DFT results

crystal & symmetry & system & theory & result \\
\hline
La6WO12 & R-3 & - & r2SCAN+SOC & spin splitting of the valence band 0.00 meV; spin-splitting parameter α of the valence band 0.00 eV Å; conduction-band spin splitting 0.00 meV; spin-splitting parameter α of the conduction band 0.00 eV Å \\
Cu2ScAlSe4 & I-42m & +1.5% biaxial strain in the (001) plane, other dimensions held & PET-MAD-S 1.6 (machine-learned potential) & E$_{strained}$ − E$_{unstrained}$ 4.535 meV atom⁻¹; mean in-plane normal stress in the tension-positive convention 2.056 GPa \\
(H3O)FeO(AsF6)2 & Pnma & - & r2SCAN+U+rVV10 & maximum local magnetic moment 3.69 μB; saturation magnetization 0.00 T; energy of the lowest non-ferromagnetic order relative to the ferromagnetic state -204 meV per magnetic atom \\
Ti$_{3}$Te$_{5}$Se & No. 157 & - & HSE06+D3(BJ) & mean density of states in a window of roughly ±0.4 eV centred on E$_{F}$ 0.299 states/eV per atom; shear modulus (VRH average) 33.02 GPa; E$_{VRH}$ 78.86 GPa; highest zone-center phonon frequency of the computed cell 313.5 cm-1; alloy formation enthalpy from the P$\bar{3}$m1 parent compounds TiTe$_{2}$ and TiSe$_{2}$ 8.717 meV atom⁻¹; Poisson's ratio (Hill) 0.194 \\